HSE06 predicts that a N interstitial (N<sub>i</sub>) in zinc tungsten nitride Zn<sub>3</sub>WN<sub>4</sub> (Pmn2<sub>1</sub>) (remark: further charges may be stable) has a trap level E<sub>t</sub> − E<sub>v</sub> (+3/+2) of 0.23 eV, a trap depth E<sub>c</sub> − E<sub>t</sub> (+3/+2) of 3.61 eV, a trap level E<sub>t</sub> − E<sub>v</sub> (+2/+1) of 0.37 eV, a trap depth E<sub>c</sub> − E<sub>t</sub> (+2/+1) of 3.48 eV, a trap level E<sub>t</sub> − E<sub>v</sub> (+1/0) of 1.40 eV and a trap depth E<sub>c</sub> − E<sub>t</sub> (+1/0) of 2.45 eV.
DD-RSH-CAM predicts that a Ge interstitial (Ge<sub>i</sub>) in ilmenite-type magnesium metagermanate (R-3) (remark: further charges may be stable) has a trap level E<sub>t</sub> − E<sub>v</sub> (+1/0) of 5.32 eV and a trap depth E<sub>c</sub> − E<sub>t</sub> (+1/0) of 2.36 eV.
r2SCAN gives the Al–Ta complex (AlZr–TaHf) in ordered Hf<sub>0.5</sub>Zr<sub>0.5</sub>O<sub>2</sub> (Pc) (an ordered alloy) (remark: some electrons of Al_Zr–Ta_Hf(-3) may be the host's own; some electrons of Al_Zr–Ta_Hf(-4) may be the host's own) a trap level E<sub>t</sub> − E<sub>v</sub> (-3/-4) of 4.42 eV.
HSE06 predicts that an As interstitial (As<sub>i</sub>) in zircon-type holmium(III) arsenate (remark: 4f levels left out) has a trap level E<sub>t</sub> − E<sub>v</sub> (0/-1) of 4.51 eV and a trap depth E<sub>c</sub> − E<sub>t</sub> (0/-1) of 1.56 eV.
r2SCAN+rVV10 with HSE06 band edges gives a Br-on-O antisite defect (BrO) in Rb<sub>2</sub>(OH)Br (P2<sub>1</sub>/m) a trap level E<sub>t</sub> − E<sub>v</sub> (+1/0) of 3.25 eV, a trap depth E<sub>c</sub> − E<sub>t</sub> (+1/0) of 1.80 eV, a trap level E<sub>t</sub> − E<sub>v</sub> (0/-1) of 3.67 eV and a trap depth E<sub>c</sub> − E<sub>t</sub> (0/-1) of 1.37 eV.
HSE06 predicts that a substitutional vanadium impurity at the Sn site in erbium copper tin sulfide Er<sub>3</sub>CuSnS<sub>7</sub> (P6<sub>3</sub>) (remark: 4f levels left out) has a trap level E<sub>t</sub> − E<sub>v</sub> (+1/0) of 0.42 eV, a trap depth E<sub>c</sub> − E<sub>t</sub> (+1/0) of 2.06 eV, a trap level E<sub>t</sub> − E<sub>v</sub> (0/-1) of 0.94 eV, a trap depth E<sub>c</sub> − E<sub>t</sub> (0/-1) of 1.55 eV, a trap level E<sub>t</sub> − E<sub>v</sub> (-1/-3) of 2.30 eV and a trap depth E<sub>c</sub> − E<sub>t</sub> (-1/-3) of 0.18 eV.
HSE06 predicts that a substitutional F impurity at the O site (FO) in Mg<sub>2</sub>Te<sub>2</sub>O<sub>7</sub> (Cm) (site 4b at 0.39 0.19 0.68) has a trap level E<sub>t</sub> − E<sub>v</sub> (+1/-1) of 2.35 eV and a trap depth E<sub>c</sub> − E<sub>t</sub> (+1/-1) of 2.14 eV.
r2SCAN with HSE06 band edges gives N on S's site in stannite Cu2HgGeS4 (I-42m) a trap level E<sub>t</sub> − E<sub>v</sub> (0/-1) of 0.06 eV and a trap depth E<sub>c</sub> − E<sub>t</sub> (0/-1) of 1.02 eV.
r2SCAN+rVV10 with HSE06 band edges gives a substitutional O impurity at the I site (OI) in Re<sub>6</sub>Se<sub>7</sub>I<sub>4</sub> (R3c) (site 6a at 0 0 0.14) a trap level E<sub>t</sub> − E<sub>v</sub> (0/-1) of 0.58 eV and a trap depth E<sub>c</sub> − E<sub>t</sub> (0/-1) of 1.91 eV.
r2SCAN with HSE06 band edges gives a substitutional F impurity at the S site (FS) in LaGaOS<sub>2</sub> (Pbcm) (site 4d at 0.34 0.51 0.25) a trap level E<sub>t</sub> − E<sub>v</sub> (+1/-1) of 2.17 eV and a trap depth E<sub>c</sub> − E<sub>t</sub> (+1/-1) of 0.87 eV.
HSE06 gives Be on Al's site in BeAl2SiN4 (I-42m) (remark: further charges may be stable) a trap level E<sub>t</sub> − E<sub>v</sub> (0/-1) of 1.08 eV and a trap depth E<sub>c</sub> − E<sub>t</sub> (0/-1) of 3.61 eV.
HSE06 gives a substitutional Te impurity at the Sb site (TeSb) in calcium silver antimonide CaAgSb (Pnma) (remark: further charges may be stable) a trap level E<sub>t</sub> − E<sub>v</sub> (+1/0) of 0.40 eV and a trap depth E<sub>c</sub> − E<sub>t</sub> (+1/0) of 0.02 eV.
r2SCAN gives F on O's site next to La on Al's site in α-Al2O3 (R-3c) (remark: some electrons of F_O–La_Al(-2) may be the host's own) a trap level E<sub>t</sub> − E<sub>v</sub> (-1/-2) of 6.60 eV.
HSE06 predicts that Zn vacancy in zinc-blende ZnSe (F-43m) (remark: the host may rearrange around v_Zn(+1)) has a trap level E<sub>t</sub> − E<sub>v</sub> (+1/0) of 0.05 eV and a trap depth E<sub>c</sub> − E<sub>t</sub> (+1/0) of 2.36 eV.
HSE06 gives F on O's site in In2MoO6 (P42/mnm) (site 4f at 0.28 0.28 0) (remark: further charges may be stable) a trap level E<sub>t</sub> − E<sub>v</sub> (+1/0) of 2.30 eV and a trap depth E<sub>c</sub> − E<sub>t</sub> (+1/0) of 0.02 eV.
HSE06 gives a vacancy on the O sublattice (VO) in Na<sub>2</sub>MgSi<sub>5</sub>O<sub>12</sub> pyroxene (site 4g at 0.32 0.02 0.62) a trap level E<sub>t</sub> − E<sub>v</sub> (+2/0) of 3.81 eV, a trap depth E<sub>c</sub> − E<sub>t</sub> (+2/0) of 3.19 eV, a trap level E<sub>t</sub> − E<sub>v</sub> (0/-1) of 6.20 eV, a trap depth E<sub>c</sub> − E<sub>t</sub> (0/-1) of 0.80 eV, a trap level E<sub>t</sub> − E<sub>v</sub> (-1/-2) of 6.51 eV and a trap depth E<sub>c</sub> − E<sub>t</sub> (-1/-2) of 0.50 eV.
HSE06 gives O vacancy in Ba2LaTaO6 (P21/c) (site 4e at 0.2 0.0 0.27) (remark: further charges may be stable) a trap level E<sub>t</sub> − E<sub>v</sub> (+2/+1) of 3.58 eV, a trap depth E<sub>c</sub> − E<sub>t</sub> (+2/+1) of 1.52 eV, a trap level E<sub>t</sub> − E<sub>v</sub> (+1/0) of 4.40 eV and a trap depth E<sub>c</sub> − E<sub>t</sub> (+1/0) of 0.69 eV.
In experiments on AlN (P63mc), the defect level above the valence band is 630 meV, or 0.63 eV (for Mg, acceptor). In experiments on AlN (phase not stated), the defect level above the valence band is 0.5 eV (for Mg, 10 K, acceptor, approximate, photoluminescence). HSE06 predicts that a substitutional Mg impurity at the Al site (MgAl) in aluminium nitride (F-43m) (remark: further charges may be stable) has a trap level E<sub>t</sub> − E<sub>v</sub> (0/-1) of 0.91 eV and a trap depth E<sub>c</sub> − E<sub>t</sub> (0/-1) of 3.65 eV.
HSE06 predicts that the Mo interstitial (Mo<sub>i</sub>) in anatase titanium(IV) oxide (I4<sub>1</sub>/amd) has a trap level E<sub>t</sub> − E<sub>v</sub> (+3/+2) of 3.27 eV and a trap depth E<sub>c</sub> − E<sub>t</sub> (+3/+2) of 0.40 eV.
DD-RSH-CAM predicts that a substitutional Sb impurity at the Sn site (SbSn) in ordered BeSnAs<sub>1.5</sub>P<sub>0.5</sub> (C2) has a trap level E<sub>t</sub> − E<sub>v</sub> (+1/0) of 1.12 eV and a trap depth E<sub>c</sub> − E<sub>t</sub> (+1/0) of 0.26 eV.
HSE06 gives N on S's site in BiInS3 (P21/m) (site 2e at 0.75 0.25 0.48) a trap level E<sub>t</sub> − E<sub>v</sub> (+3/-1) of 0.59 eV and a trap depth E<sub>c</sub> − E<sub>t</sub> (+3/-1) of 1.38 eV.
r2SCAN with HSE06 band edges gives a F interstitial (F<sub>i</sub>) in ordered Ga<sub>0.5</sub>Al<sub>0.5</sub>F<sub>3</sub> (R-3) a trap level E<sub>t</sub> − E<sub>v</sub> (+1/0) of 1.45 eV, a trap depth E<sub>c</sub> − E<sub>t</sub> (+1/0) of 7.48 eV, a trap level E<sub>t</sub> − E<sub>v</sub> (0/-1) of 4.22 eV and a trap depth E<sub>c</sub> − E<sub>t</sub> (0/-1) of 4.70 eV.
r2SCAN predicts that Sc on Hf's site in amorphous HfSiO4 (mean over sites) (remark: the same calculation in HSE06 failed its lab check; a learned potential made the glass) has a trap level E<sub>t</sub> − E<sub>v</sub> (0/-1) of 0.45 eV.
r2SCAN+rVV10 with HSE06 band edges gives a substitutional Co impurity at the Mo site (CoMo) in molybdenite (moly disulfide) (P6<sub>3</sub>/mmc) a trap level E<sub>t</sub> − E<sub>v</sub> (+1/0) of 0.06 eV, a trap depth E<sub>c</sub> − E<sub>t</sub> (+1/0) of 1.42 eV, a trap level E<sub>t</sub> − E<sub>v</sub> (0/-1) of 0.67 eV, a trap depth E<sub>c</sub> − E<sub>t</sub> (0/-1) of 0.80 eV, a trap level E<sub>t</sub> − E<sub>v</sub> (-1/-2) of 1.00 eV and a trap depth E<sub>c</sub> − E<sub>t</sub> (-1/-2) of 0.47 eV.
HSE06 gives a vacancy on the O sublattice (VO) in magnesium orthotellurate (R3) (site 9b at 0.05 0.37 0.28) (remark: further charges may be stable) a trap level E<sub>t</sub> − E<sub>v</sub> (+2/+1) of 2.39 eV, a trap depth E<sub>c</sub> − E<sub>t</sub> (+2/+1) of 2.65 eV, a trap level E<sub>t</sub> − E<sub>v</sub> (+1/0) of 2.76 eV and a trap depth E<sub>c</sub> − E<sub>t</sub> (+1/0) of 2.28 eV.
HSE06 predicts that a substitutional W impurity at the Sb site (WSb) in Ag<sub>3</sub>SbSe<sub>2</sub>S<sub>2</sub> (C2) (remark: further charges may be stable) has a trap level E<sub>t</sub> − E<sub>v</sub> (+1/0) of 1.06 eV and a trap depth E<sub>c</sub> − E<sub>t</sub> (+1/0) of 0.02 eV.
DD-RSH-CAM gives a substitutional Se impurity at the P site (SeP) in SrPTe<sub>3</sub> (P2<sub>1</sub>/c) (remark: further charges may be stable) a trap level E<sub>t</sub> − E<sub>v</sub> (+1/-1) of 1.25 eV, a trap depth E<sub>c</sub> − E<sub>t</sub> (+1/-1) of 0.69 eV, a trap level E<sub>t</sub> − E<sub>v</sub> (-1/-3) of 1.83 eV and a trap depth E<sub>c</sub> − E<sub>t</sub> (-1/-3) of 0.11 eV.
PBE0 predicts that Ca on Y's site next to Si on Y's site in cubic Y2O3 (Ia-3) has a trap level E<sub>t</sub> − E<sub>v</sub> (+1/0) of 1.44 eV and a trap level E<sub>t</sub> − E<sub>v</sub> (0/-2) of 5.37 eV.
r2SCAN with HSE06 band edges predicts that a substitutional Ge impurity at the Al site (GeAl) in t-aluminium trifluoride (site 2c at 0.25 0.25 0.09) has a trap level E<sub>t</sub> − E<sub>v</sub> (+1/-1) of 5.84 eV and a trap depth E<sub>c</sub> − E<sub>t</sub> (+1/-1) of 4.19 eV.
r2SCAN with HSE06 band edges predicts that a substitutional C impurity at the O site (CO) in Ge(TeO<sub>3</sub>)<sub>2</sub> (P2<sub>1</sub>/c) (site 4e at 0.29 0.15 0.99) has a trap level E<sub>t</sub> − E<sub>v</sub> (+4/+2) of 1.72 eV, a trap depth E<sub>c</sub> − E<sub>t</sub> (+4/+2) of 3.66 eV, a trap level E<sub>t</sub> − E<sub>v</sub> (+2/+1) of 2.78 eV, a trap depth E<sub>c</sub> − E<sub>t</sub> (+2/+1) of 2.60 eV, a trap level E<sub>t</sub> − E<sub>v</sub> (-1/-2) of 3.25 eV and a trap depth E<sub>c</sub> − E<sub>t</sub> (-1/-2) of 2.13 eV.
r2SCAN with HSE06 band edges gives a vacancy on the In sublattice (VIn) in ordered In<sub>0.5</sub>Al<sub>0.5</sub>N (Pna2<sub>1</sub>) a trap level E<sub>t</sub> − E<sub>v</sub> (0/-1) of 1.69 eV, a trap depth E<sub>c</sub> − E<sub>t</sub> (0/-1) of 1.09 eV, a trap level E<sub>t</sub> − E<sub>v</sub> (-2/-3) of 2.47 eV and a trap depth E<sub>c</sub> − E<sub>t</sub> (-2/-3) of 0.31 eV.
r2SCAN+rVV10 with HSE06 band edges predicts that a Se-on-Ga antisite defect (SeGa) in Ga<sub>2</sub>TeSe<sub>2</sub> (I4<sub>1</sub>md) (remark: further charges may be stable) has a trap level E<sub>t</sub> − E<sub>v</sub> (0/-1) of 0.95 eV, a trap depth E<sub>c</sub> − E<sub>t</sub> (0/-1) of 1.57 eV, a trap level E<sub>t</sub> − E<sub>v</sub> (-1/-2) of 1.68 eV, a trap depth E<sub>c</sub> − E<sub>t</sub> (-1/-2) of 0.84 eV, a trap level E<sub>t</sub> − E<sub>v</sub> (-2/-3) of 1.82 eV and a trap depth E<sub>c</sub> − E<sub>t</sub> (-2/-3) of 0.70 eV.